Crystal, Space group, Theory, Result, measured
Cs3NiO6, "C2/c, no. 15", r2SCAN+U, density 3.86 g/cm³; energy above competing phases 31 meV/atom, -
GaPtIrUSi, "P4/nmm, no. 129", r2SCAN meta-GGA, density 13.66 g/cm³; energy above competing phases -53 meV/atom; cohesive energy 6.10 eV/atom; states at Fermi level 0.58 per eV per atom, -
Rh4Mn3V, "Im-3m, no. 229", r2SCAN meta-GGA, density 9.38 g/cm³; cohesive energy 4.96 eV/atom; states at Fermi level 0.55 per eV per atom, -
NaCrSe2, R-3m, DFT (PBE), density 4.58 g/cm³; energy above competing phases -50 meV/atom; cohesive energy 3.42 eV/atom, -
Be2BrF3, Ima2, r2SCAN meta-GGA, density 2.49 g/cm³; energy above competing phases 13 meV/atom; cohesive energy 4.83 eV/atom, -
LiCs2AsO4, "I-4, no. 82", r2SCAN meta-GGA, density 4.77 g/cm³; energy above competing phases 34 meV/atom; cohesive energy 4.03 eV/atom, -
chromium monosulfide, "C2/c, no. 15", r2SCAN meta-GGA, density 4.18 g/cm³; cohesive energy 4.10 eV/atom, "density = 4.09 g/cm³ (monoclinic, theoretical density); CrS (phase not stated): cohesive energy = 824 kJ/mol (heats of formation)"
Ir5FeMnZr, "P4/mmm, no. 123", r2SCAN meta-GGA, density 16.65 g/cm³; energy above competing phases 69 meV/atom; cohesive energy 6.65 eV/atom; states at Fermi level 0.67 per eV per atom, -
Cs3As5O9, "P31m, no. 157", r2SCAN+rVV10, density 4.12 g/cm³; energy above competing phases -12 meV/atom; cohesive energy 4.12 eV/atom, -
NbVC, "I-4m2, no. 119", DFT (PBEsol), density 6.830 g/cm³; mean distance to the nearest neighbour 2.024 Å; lattice constant a 4.235 Å; lattice constant c 8.451 Å; mean distance from the Nb site to its 3 nearest neighbours 2.099 Å, -
CuNi5, "Cm, no. 8", DFT (PBE), density 8.919 g/cm³; mean distance to the nearest neighbour 2.482 Å; lattice constant a 9.270 Å; lattice constant b 2.494 Å; lattice constant c 5.972 Å; β of the conventional cell 105.7 °, -
Ce2PuO6, P-3m1, r2SCAN meta-GGA, density 8.60 g/cm³, -
La3Th, P4/mmm, r2SCAN meta-GGA, density 7.57 g/cm³; cohesive energy 4.42 eV/atom; states at Fermi level 1.417 per eV per atom, -
GaPd3Zr2Sb, "R3m, no. 160", r2SCAN meta-GGA, density 8.76 g/cm³; energy above competing phases 113 meV/atom; cohesive energy 4.87 eV/atom; states at Fermi level 0.21 per eV per atom, -
Fe6Mn6Tm, "Cm, no. 8", r2SCAN meta-GGA, density 7.69 g/cm³; energy above competing phases 60 meV/atom; states at Fermi level 0.78 per eV per atom, -
LAH, "P3121, no. 152", r2SCAN meta-GGA, density 0.81 g/cm³; cohesive energy 2.61 eV/atom, "LiAlH4 (P21/c): cohesive energy = 1472.7 kJ/mol (298.15 K, atomisation enthalpy at 298 K); LiAlH4 (phase not stated): density = 0.917 g/cm³ (298 K, monoclinic)"
CuLiK2F6, "Fm-3m, no. 225", r2SCAN meta-GGA, density 3.54 g/cm³; energy above competing phases -40 meV/atom; cohesive energy 3.88 eV/atom, -
rubidium orthoborate, "P-62m, no. 189", rev-vdW-DF2, density 1.36 g/cm³, -
ScFeZn4O7, "P3m1, no. 156", r2SCAN+U, density 5.21 g/cm³, -
ReP4, Pbca, r2SCAN meta-GGA, density 6.54 g/cm³; energy above competing phases -69 meV/atom; cohesive energy 4.62 eV/atom, "density = 6.6 g/cm³ (orthorhombic, 298 K, X-ray density)"
V2O3, C2/m, r2SCAN+U, density 3.61 g/cm³; energy above competing phases 162 meV/atom, "V2O3 (corundum, R-3c): density = 4.87 g/cm³ (given as specific gravity)"
Sb4H3Cl9, Pm, r2SCAN+D4, density 2.95 g/cm³; energy above competing phases 86 meV/atom, -
P4O6S4, "I-4c2, no. 120", r2SCAN+D4, density 2.15 g/cm³; energy above competing phases 27 meV/atom, -
Fe3RuV2O12, Cc, r2SCAN+U, density 5.01 g/cm³; energy above competing phases 45 meV/atom, -